Q: What does r2SCAN+rVV10 give for PtTe$_{5}$ (C2/m, no. 12)?
A: The energy above hull is 66 meV/atom, the cohesive energy is 3.25 eV/atom, the states at Fermi level is 0.31 per eV per atom, the unenhanced Sommerfeld coefficient is 4.44 mJ/(mol K²), the density is 8.01 g/cm³ and the formation energy with spin-orbit coupling is -0.130 eV/atom.

Q: What does r2SCAN give for VTiC (I-42d, no. 122)?
A: The energy above hull is 69 meV/atom, the cohesive energy is 6.28 eV/atom, the states at Fermi level is 0.44 per eV per atom, the unenhanced Sommerfeld coefficient is 3.15 mJ/(mol K²) and the density is 5.11 g/cm³.

Task: estimate the PET-MAD, by thermodynamic integration result for Sc$_{3}$BiTe$_{2}$ (Immm, no. 71).
Answer: melting point by a universal potential 1660 K, heat of fusion by a universal potential 126.6 kJ/mol and change of volume on melting by a universal potential 8.1 %

Q: What does r2SCAN give for Nb$_{7}$BaO$_{9}$ (P4/mmm, no. 123)?
A: The vibrational entropy (50 K) is 17 J/(mol K), the vibrational entropy (100 K) is 78 J/(mol K), the vibrational entropy (200 K) is 223 J/(mol K), the vibrational entropy (298 K) is 347 J/(mol K), the vibrational entropy (600 K) is 609 J/(mol K) and the vibrational entropy (1000 K) is 818 J/(mol K).

Q: What does r2SCAN give for Ga$_{3}$InPt$_{4}$Ca$_{2}$ (P-4m2, no. 115)?
A: The energy above hull is 20 meV/atom, the cohesive energy is 4.69 eV/atom, the states at Fermi level is 0.43 per eV per atom, the unenhanced Sommerfeld coefficient is 10.2 mJ/(mol K²), the density is 10.18 g/cm³ and the formation energy with spin-orbit coupling is -0.881 eV/atom.

Task: estimate the r2SCAN result for RuSr$_{3}$O$_{6}$ (R-3, no. 148).
Answer: vibrational entropy (50 K) 18 J/(mol K), vibrational entropy (100 K) 63 J/(mol K), vibrational entropy (200 K) 156 J/(mol K), vibrational entropy (298 K) 232 J/(mol K), vibrational entropy (600 K) 388 J/(mol K) and vibrational entropy (1000 K) 512 J/(mol K)

Q: What does r2SCAN give for InAuS$_{2}$ (P6$_{3}$/mmc, no. 194)?
A: The vibrational entropy (50 K) is 27.2 J/(mol K), the vibrational entropy (100 K) is 59.6 J/(mol K), the vibrational entropy (200 K) is 109.6 J/(mol K), the vibrational entropy (298 K) is 144.4 J/(mol K), the vibrational entropy (600 K) is 210.8 J/(mol K) and the vibrational entropy (1000 K) is 261.2 J/(mol K).

Task: estimate the r2SCAN result for GaMn$_{4}$C$_{2}$As (P-6m2, no. 187).
Answer: energy above hull 126 meV/atom, cohesive energy 4.33 eV/atom, states at Fermi level 0.15 per eV per atom, unenhanced Sommerfeld coefficient 2.88 mJ/(mol K²) and density 7.08 g/cm³

Q: What does r2SCAN give for AuY$_{6}$P$_{2}$Se$_{3}$ (C2/m, no. 12)?
A: The energy above hull is 41 meV/atom, the cohesive energy is 5.37 eV/atom, the states at Fermi level is 0.49 per eV per atom, the unenhanced Sommerfeld coefficient is 13.8 mJ/(mol K²), the density is 5.93 g/cm³ and the formation energy with spin-orbit coupling is -1.838 eV/atom.

Task: estimate the r2SCAN, harmonic result for HfZrTiSi4SbSe (Amm2).
Answer: ratio of the lowest phonon gap's upper edge to its lower (1 if there is no gap) by r2SCAN 1, zero-point energy by r2SCAN 42.2 meV per atom and vibrational entropy at 298 K by r2SCAN 234.9 J/(mol K)

Task: estimate the r2SCAN result for Au$_{6}$Ca$_{5}$Ba (P2/m, no. 10).
Answer: energy above hull 61 meV/atom, cohesive energy 3.53 eV/atom, states at Fermi level 0.62 per eV per atom, unenhanced Sommerfeld coefficient 17.5 mJ/(mol K²), density 8.47 g/cm³ and formation energy with spin-orbit coupling -0.783 eV/atom

Task: estimate the r2SCAN result for PtCu$_{2}$Er$_{2}$Ba$_{3}$O$_{10}$ (C2/m, no. 12).
Answer: isochoric heat capacity (50 K) 83 J/(mol K), isochoric heat capacity (100 K) 189 J/(mol K), isochoric heat capacity (200 K) 313 J/(mol K), isochoric heat capacity (298 K) 373 J/(mol K), isochoric heat capacity (600 K) 427 J/(mol K) and isochoric heat capacity (1000 K) 441 J/(mol K)